First-principles data

compound & symmetry & method & result \\
\hline
Co2CuNbTi & No. 26 & r2SCAN & cell volume 134.3 Å³; number of atoms in the cell 10 \\
lanthanum dialuminide & No. 65 & MACE-MPA-0 (machine-learned potential) & cell volume (12 atoms) 281.5 Å³ \\